Sc2Co2CuZn5 in P4/mbm, no. 127; DFT (r2SCAN); distance between the nearest cobalt and zinc atoms: 2.46 Å; distance between the nearest scandium and cobalt atoms: 2.51 Å; distance between the nearest copper and zinc atoms: 2.71 Å